DFT results

When BeP2N4 in R-3 (temperature: 300, grain: 20) is calculated with DFT-r2SCAN, the lattice thermal conductivity along the most conductive direction at 300 K (BTE, r2SCAN) is 122.61 W/m·K, the directionally averaged lattice thermal conductivity κl at 300 K for a monoisotopic composition (Peierls–Boltzmann equation, r2SCAN) is 93.12 W/m·K, the relative weight of four-phonon processes in the scattering of heat-conducting phonons at 300 K (r2SCAN Boltzmann transport) is 1.4 %, the MFP below which phonons contribute 50% of κ_lat at 300 K (r²SCAN, BTE) is 436.8 nm, the a-axis lattice thermal conductivity at 300 K (r2SCAN, phonon BTE) is 78.21 W/m·K and the r2SCAN lattice thermal conductivity κL in the b direction at 300 K from the phonon Boltzmann equation is 78.21 W/m·K.

We ran DFT-r2SCAN on Al4 Be1 Mg1 Mn2 Mo3 O16 in P3m1 (temperature: 300) (remark: without scattering by spins) and found that its lattice thermal conductivity along the most conductive direction at 300 K (BTE, r2SCAN) is 13.11 W/m·K, its directionally averaged lattice thermal conductivity κl at 300 K for a monoisotopic composition (Peierls–Boltzmann equation, r2SCAN) is 11.57 W/m·K, its a-axis lattice thermal conductivity at 300 K (r2SCAN, phonon BTE) is 13.11 W/m·K, its r2SCAN lattice thermal conductivity κL in the b direction at 300 K from the phonon Boltzmann equation is 13.11 W/m·K and its r2SCAN BTE lattice thermal conductivity along c at 300 K is 8.00 W/m·K.

We ran DFT-r2SCAN on Ga4 In1 N5 in Cmc2_1 and found that its lattice thermal conductivity along the most conductive direction at 300 K (BTE, r2SCAN) is 83.35 W/m·K.

When Cu2ZnSiTe4 in I-4 (temperature: 300, grain: 50) is calculated with DFT-r2SCAN, the lattice thermal conductivity along the most conductive direction at 300 K (BTE, r2SCAN) is 7.84 W/m·K, the directionally averaged lattice thermal conductivity κl at 300 K for a monoisotopic composition (Peierls–Boltzmann equation, r2SCAN) is 7.98 W/m·K, the relative weight of four-phonon processes in the scattering of heat-conducting phonons at 300 K (r2SCAN Boltzmann transport) is 13.7 %, the MFP below which phonons contribute 50% of κ_lat at 300 K (r²SCAN, BTE) is 127.7 nm, the a-axis lattice thermal conductivity at 300 K (r2SCAN, phonon BTE) is 7.84 W/m·K and the r2SCAN lattice thermal conductivity κL in the b direction at 300 K from the phonon Boltzmann equation is 7.84 W/m·K.